* Ba5Co5O13F (Cc, #9): r²SCAN+U shifted to the HSE06 gap principal refractive index at 589 nm (7° from a) 2.41, refractive index along the b axis at 589 nm 2.44, refractive index at 589 nm for light polarized nearly perpendicular to the ab plane 2.58